First-principles data

Calculations on Pd$_5$Te$_7$ (C2/m, no. 12) with r2SCAN meta-GGA yield a cell volume V (24 atoms) of 585.1 Å³. Calculations on CaTcO3 (Pnma) with r2SCAN meta-GGA yield a cell volume V (20 atoms) of 231.8 Å³. Calculations on C$_{12}$H$_{16}$N$_2$O$_4$ (P-1, no. 2) with r2SCAN+rVV10 yield a cell volume V of 578.0 Å³ and a number of atoms in the cell of 68. With r2SCAN+rVV10, we obtain for thallium tribromide (I4$_1$32, no. 214) a cell volume V (Z = 8) of 1376 Å³. With DFT-LDA, we obtain for cubic antiperovskite Na$_3$OCl a cell volume V of 84.38 Å³ and a number of formula units Z of 1. Calculations on Y$_2$PTe$_2$S (P-3m1, no. 164) with DFT (PBE) yield a cell volume V (Z = 1) of 147.7 Å³ and a volume per atom of 24.62 Å³. With HSE06 hybrid DFT, we obtain for CuPtNiGa (P4/nmm) a cell volume V (Z = 2) of 102.9 Å³. With DFT (PBE), we obtain for Tm$_2$ZrV$_3$Ge$_6$ (Immm, no. 71) a cell volume V of 848.2 Å³ and a number of atoms in the cell of 48. Calculations on Lu$_2$PbI$_2$ (R-3m, no. 166) with BEEF-vdW yield a cell volume V (hexagonal axes) of 556.6 Å³ and a number of formula units Z of 3. Calculations on Mo3Mn3Ir3SiGe2 (Imm2) with r2SCAN+rVV10 (remark: doubtful) yield a cell volume V (24 atoms) of 329.0 Å³. With r2SCAN+rVV10, we obtain for Hf$_{19}$C$_{16}$As$_4$ (P-3m1, no. 164) a cell volume V of 530.8 Å³, a number of atoms in the cell of 39 and a volume per atom of 13.61 Å³. Calculations on Be3H4Cl2 (P1) with HSE06 hybrid DFT yield a cell volume V of 117.1 Å³ and a number of atoms in the cell of 9.